Computed values

| Crystal | Space group | Case | Theory | Remark | Defect formation energy [eV] |
|---|---|---|---|---|---|
| Ni2In2Bi | P3m1 | Ni_i^{0} center, 30-site supercell, all Δμ = 0 relative to the elemental phases | AM05 | doubtful: it includes the strain energy of another functional's geometry | 0.49 |
| orthorhombic perovskite neodymium scandium oxide | - | V_O^{0} center, at the O-rich extreme | r2SCAN meta-GGA | - | 6.87 |
| La3Pd2Ag | R-3c | V_La^{0} center, 24-site supercell, all Δμ = 0 relative to the elemental phases | r2SCAN+D3(BJ)-ATM | - | 2.55 |
| Hf2TiCu4Si4 | C2/m | Cu_Si^{0} center (next to 6 Cu, 2 Hf and 1 Ti), 33-site supercell, all Δμ = 0 relative to the elemental phases | r2SCAN+rVV10 | doubtful: it includes the strain energy of another functional's geometry | 0.83 |
| AlNbCN | P3m1 | V_Nb^{0} center (next to 4 C), 36-site supercell, all Δμ = 0 relative to the elemental phases | N12 | doubtful: it includes the strain energy of another functional's geometry | 6.07 |
| LaZrGe | P4/nmm | Zr_i^{0} center, 24-site supercell, all Δμ = 0 relative to the elemental phases | DFT (PBEsol) | - | 2.01 |
| Li2PdSb | F-43m | Li_Sb^{0} center, 32-site supercell, all Δμ = 0 relative to the elemental phases | r2SCAN+D3(BJ) | - | 1.87 |
| CdGaON | Pca21 | V_N^{0} center, at the N-rich extreme | r2SCAN meta-GGA | - | 1.58 |
| La2Nd2H | P4/mmm | V_H^{0} center, at the H-rich extreme | r2SCAN+rVV10 | - | 1.23 |
| In5As2Sb3 | C2/m | V_Sb^{0} center (site 1 of 2), 30-site supercell, all Δμ = 0 relative to the elemental phases | HSE06 hybrid DFT | doubtful: it includes the strain energy of another functional's geometry | -0.22 |
| Ca2PdIn3 | Cm | V_Pd^{0} center, at the Pd-rich extreme | r2SCAN meta-GGA | - | 1.79 |
| AuCu2GaTe4 | I-42m | neutral Au interstitial, 32-atom cell, from the pure elements | HSE06 hybrid DFT | doubtful: it includes the strain energy of another functional's geometry | -0.03 |
| Hf2TaS2Se4 | P3m1 | V_Se^{0} center (site 4 of 4), 36-site supercell, all Δμ = 0 relative to the elemental phases | vdW-DF | doubtful: it includes the strain energy of another functional's geometry | 2.05 |
| CdAlBO4 | I-4 | neutral B vacancy, B-rich | r2SCAN+rVV10 | - | 11.23 |
| TaAgS2 | P63/mmc | V_Ta^{0} center, 32-site supercell, all Δμ = 0 relative to the elemental phases | DFT (PBEsol) | - | 4.96 |
| Sr7Bi3O2 | I4/mmm | Bi_Sr^{0} center (site 3 of 3), 24-site supercell, all Δμ = 0 relative to the elemental phases | MACE-MPA-0 (machine-learned potential) | - | 1.90 |
| TaMnIrRh | I-4m2 | neutral Ir-on-Ta antisite, 32-atom cell, from the pure elements | r2SCAN meta-GGA | doubtful: it includes the strain energy of another functional's geometry | 0.45 |
| Ag2GaBO4 | I-4 | neutral O vacancy, O-rich | r2SCAN meta-GGA | - | 2.86 |
| TiPdZn2 | F-43m | neutral Pd-on-Zn antisite (next to 4 Pd and 4 Zn), 32-atom cell, from the pure elements | PET-MAD-S 1.6 (machine-learned potential) | - | -0.08 |
| NbRu3Ge2 | P4/mmm | Ge_Nb^{0} center, 24-site supercell, all Δμ = 0 relative to the elemental phases | LAK | doubtful: it includes the strain energy of another functional's geometry | -0.18 |
| Rb2Na2ThO4 | C2/m | V_O^{0} center (3-fold site), 27-site supercell, all Δμ = 0 relative to the elemental phases | HSE06 hybrid DFT | doubtful: it includes the strain energy of another functional's geometry | 5.50 |
| Sn5Si7 | Pmm2 | neutral Si vacancy (site 5 of 7), 24-atom cell, Sn-rich | DFT (PBEsol) | - | 2.19 |
| Ag3Al5 | P4mm | V_Ag^{0} center (site 3 of 3), supercell of 32 atoms, under aluminum-rich conditions | HSE06 hybrid DFT | doubtful: it includes the strain energy of another functional's geometry | 0.55 |
| Hg2Zn3Se4Te | R3m | Zn_Te^{0} center, 40-site supercell, all Δμ = 0 relative to the elemental phases | DFT (PBEsol) | - | 3.05 |
| Zr3Pd4Sb4 | I-42m | V_Zr^{0} center (site 2 of 2), 33-site supercell, all Δμ = 0 relative to the elemental phases | DFT-LDA | doubtful: it includes the strain energy of another functional's geometry | 4.15 |